Calculations on TaBe3 (R-3m) with r2SCAN yield a total magnetic moment of 0.00 μB per formula unit.
Calculations on Hf2ZrVN4 (Cmmm) with PBE (remark: another spin order may be lower) yield a total magnetic moment of 1.15 μB per formula unit.
Calculations on nickel metasilicate (NiSiO3) (C2/c) with r2SCAN+U yield a total magnetic moment of 0.00 μB per formula unit.
Calculations on TaVW6S12Se4 (Imm2) with HSE06+D3(BJ) (remark: another spin order may be lower) yield a total magnetic moment of 2.00 μB per formula unit.
With r2SCAN, we obtain for erbium monosulfide (ErS) (Fm-3m) (remark: not the ground state) a total magnetic moment of 2.42 μB per formula unit.
With r2SCAN, we obtain for Pd2Pb13Bi2 (I4/m) a total magnetic moment of 0.00 μB per formula unit.
With HSEsol, we obtain for CaCu15ZnGa15Te32 (P1) a total magnetic moment of 0.00 μB per formula unit.
Calculations on KSc2FeO6 (R-3) with TPSSh (remark: another spin order may be lower) yield a total magnetic moment of 3.0 μB per formula unit.
With RS-DDH, we obtain for Li3CrO8 (I-42m) (remark: another spin order may be lower) a total magnetic moment of 1.00 μB per formula unit.
Calculations on Cu48AlSn15 (Fmm2) with r2SCAN yield a total magnetic moment of 0.00 μB per formula unit.
Calculations on Mn2FeAl3 (P4/mmm) with LDA yield a total magnetic moment of 0.00 μB per formula unit.
With LDA, we obtain for Co3AgCu2 (P3m1) (remark: another spin order may be lower) a total magnetic moment of 4.86 μB per formula unit.